Simulation summary

| crystal | space group | theory | hyperbolic window width ΔE [eV] | C* | lightness in CIE L*a*b* colour space | CIE a* | CIELAB yellow-blue coordinate b* | minimum plasma energy over polarizations [eV] |
|---|---|---|---|---|---|---|---|---|
| Tb5Tl3 | I4/mcm, No. 140 | r²SCAN | 0.00 | 2 | 74 | -1 | 1 | 1.36 |
| HoIrSi3 | I4mm, No. 107 | r²SCAN | 0.00 | 2 | 78.1 | 2 | 0.0 | 4.20 |
| Ni2V8O15 | C2/c, No. 15 | r²SCAN | 0.00 | 4 | 49 | 2 | -3 | 0.51 |
| TmTaSi | P4/nmm | r²SCAN | 0.00 | 3 | 74.7 | 2 | -1 | 2.44 |
| CsCl-type yttrium antimonide | - | r²SCAN | 0.00 | 6 | 69 | -3 | -5 | 3.72 |
| ZrCu2Si2 | I4/mmm, No. 139 | r²SCAN | 0.00 | 2 | 78 | 0.00 | 2 | 2.96 |
| Sr5In2Bi6 | Pbam, No. 55 | r²SCAN | 0.01 | 4 | 71 | 0.00 | -4 | 0.63 |
| CuAg7 | P4/mmm, No. 123 | r²SCAN | 0.00 | 11 | 97 | -1 | 11 | 8.84 |